Simulation summary

ZrPdGe [Pnma] was studied in r2SCAN+SOC (remark: The undoped crystal's own electrons and holes change the coefficient by 10 μV/K or more up to 10²⁰ per cm³ at 300 K, up to 10²¹ at 600 K and up to 10²¹ at 900 K, and the second set's often at heavier doping and lower temperature too. Those values, of which some even have their sign reversed, hang on the overlap, and on giving electrons and holes the same relaxation time. HSE06 gives these bands no gap), where its intrinsic electrical conductivity in the c direction divided by the relaxation time at 300 K equals 13 ×10¹⁸ per Ω m s, its intrinsic electrical conductivity in the c direction divided by the relaxation time at 600 K equals 18 ×10¹⁸ per Ω m s and its intrinsic electrical conductivity in the c direction divided by the relaxation time at 900 K equals 26 ×10¹⁸ per Ω m s.

Within DFT-r2SCAN, rhombohedral Ca2Mg3Rh [R-3m, No. 166] is found to have an elastic constant C11 of 74.8 GPa, an elastic constant C12 of 30.0 GPa, an elastic constant C13 of 29.6 GPa, an elastic constant C33 of 85.2 GPa, an elastic constant C44 of 27.8 GPa and an elastic constant C14 of 6.2 GPa.

BaFe3(PO4)3 [Imma] was studied in r2SCAN+U, where its per-atom electron population of the occupied Ba(5p) states equals 5.9, its normalized first moment of the occupied Ba 5p projected density of states about the VBM equals -11.97 eV, its per-atom electron population of the occupied Fe(3d) states equals 6.0, its normalized first moment of the occupied Fe 3d projected density of states about the VBM equals -4.65 eV, its per-atom electron population of the occupied P(3p) states equals 1.0 and its normalized first moment of the occupied P 3p projected density of states about the VBM equals -6.86 eV.

Within HISS, antiperovskite Sc3InN (remark: without LO-TO splitting) is found to have a top zone-centre optical mode of 487 cm⁻¹.

orthorhombic CaGaSb [Cmcm, No. 63] was studied in r2SCAN+rVV10, where its ε″ (interband, 3 eV) equals 19 and its ε″ (interband, 5 eV) equals 8.2.

Within r2SCAN+SOC, holes in Ag2ZrTeO6 [R-3] is found to have a Seebeck coefficient at 300 K and a carrier concentration of 1e+18 cm⁻³ of 745 μV K⁻¹, a Seebeck coefficient at 300 K and a carrier concentration of 1e+19 cm⁻³ of 547 μV K⁻¹, a Seebeck coefficient at 300 K and a carrier concentration of 1e+20 cm⁻³ of 350 μV K⁻¹ and a Seebeck coefficient at 300 K and a carrier concentration of 1e+21 cm⁻³ of 163 μV K⁻¹.

hexagonal LiBaP [P6_3/mmc, No. 194] was studied in r2SCAN+SOC, where its undoped a-axis Seebeck coefficient at 900 K equals -263 μV K⁻¹ and its intrinsic c-axis thermopower at 900 K equals -93 μV K⁻¹.

EuRh2Ge2 [I4/mmm] was studied in r2SCAN+U, where its mean combined spin moment of each Eu atom and the polarization it induces equals 7.09 μ_B.

Within r2SCAN+rVV10, Al(111)/MgF2(110) (remark: this method failed a lab check: a work of adhesion's change between two substrates) is found to have a reversible work per unit area to separate the interface into two free surfaces of 0.42 J/m2, a min(W_sep, 2γ_metal) of 0.42 J/m2 and a wetting angle of 126 degrees.

hexagonal Y3CoGa3Si2 [P-62m, No. 189] was studied in DFT-r2SCAN, where its cell volume per atom equals 19 A^3/atom.

Within DFT-r2SCAN, Ti6GaSb [Amm2] is found to have a modulus of rigidity of 53 GPa and a Young modulus of 139 GPa.

Li2O [Pnma] (+1.2% biaxial strain in the (001) plane) was studied in DFT-r2SCAN, where its computed minimum direct band gap equals 6.443 eV.

Holes in Rh2O3(III)-type In2O3 was studied in r2SCAN+SOC (remark: The holes are so heavy that they may hop rather than move in bands, which the calculation assumes), where its peak relaxation-time-normalized power factor at 300 K equals 20 ×10¹⁰ W/(m K² s).

rhombohedral Cr2IrC [R3m, No. 160] was studied in DFT-r2SCAN, where its cell volume per atom equals 11 A^3/atom.

a perovskite CaNbO3(010) slab (top layer O, then Nb) was studied in DFT-r2SCAN, where its electron work function equals 2.1 eV.

Within r2SCAN+D3(BJ), a sheet of NbSe5 [Cmcm] (1 layer) is found to have a cleavage energy of 0.3 J/m2.

Within r2SCAN with HSE06 band edges, an aluminum atom occupying a boron lattice site in orthorhombic CaMgB14 [Imma, No. 74] (site 16j at 0.16 0.06 0.84) is found to have a ZPL position for electron capture by a center of charge +1 of 1.30 eV, a reorganization energy for electron capture by the q = +1 defect of 0.36 eV, a ⟨ħω⟩ (e⁻ capture, initial q = +1) of 65 meV, a lower bound to the Huang-Rhys S factor for electron capture at a centre in charge state +1 of 5.5, a classical ΔE_b for nonradiative electron capture at charge +1 of 0.62 eV and a PL peak position for radiative electron capture by the +1 charge state of 0.94 eV.

MgGa8Al2 [P-1] was studied in DFT-r2SCAN, where its mean Bader effective charge Q_B of Mg equals 1.57 e, its mean Bader effective charge Q_B of Ga equals -0.34 e and its mean Bader effective charge Q_B of Al equals 0.59 e.

Within DFT-HSE06, a substitutionally disordered alloy of ZnxMg1−xGeAs2 (x = 0.25) [I-42d, No. 122] is found to have a computed band gap with SOC of 1.28 eV and a computed band gap bowing parameter of 0.31 eV.

Within r2SCAN+U, SrV(PO4)2 [C2/m] is found to have a critical temperature for antiferromagnetic order of 1.7 K, a mean-field transition temperature T_MF of 11 K and a Curie–Weiss temperature of -8.8 K.

monoclinic C2H8N4O3 [P2_1/c, No. 14] (at 2 GPa) was studied in TASK (remark: doubtful), where its CBM effective mass equals 3.98 mₑ.

Within DFT-r2SCAN, cubic MnPdAuAl [F-43m, No. 216] is found to have a per-atom electron population of the occupied Mn(3d) states of 5.5, an occupied Mn 3d band centre relative to E_F of -3.39 eV, a per-atom electron population of the occupied Pd(4d) states of 9.4, an occupied Pd 4d band centre relative to E_F of -3.50 eV, a per-atom electron population of the occupied Au(5d) states of 9.6 and an occupied Au 5d band centre relative to E_F of -5.71 eV.

Within DFT-HSE06, orthorhombic CdPb3SSe3 [Amm2, No. 38] (Amm2 order) is found to have a computed bandgap energy of 0.8 eV.

Within DFT-r2SCAN, rhombohedral CaFeIn3O4 [R3m, No. 160] is found to have a computed direct band gap of 0.45 eV.